First-principles data

compound & space group & theory & remark & result \\
\hline
Zr$_{3}$Tl$_{2}$B$_{4}$ & P-3m1 & r²SCAN+rVV10 & - & volume of the unit cell 132.9 Å³; number of formula units Z 1; volume per atom 14.77 Å³ \\
ferroelectric NaNO$_{2}$ & - & CHGNet 0.3.0 (machine-learned potential) & doubtful: it relaxed to a cell whose proportions differ from the given one's by over 8% & volume of the unit cell (8 atoms) 112.2 Å³ \\
monoclinic Ag$_{2}$CO$_{3}$ & - & BEEF-vdW & - & volume of the unit cell 168.8 Å³; number of formula units Z 2; volume per atom 14.07 Å³ \\
Nb$_{2}$GaC & R3m & HSE06 & - & volume of the unit cell (hexagonal axes, 12 atoms) 171.0 Å³; volume per atom 14.25 Å³ \\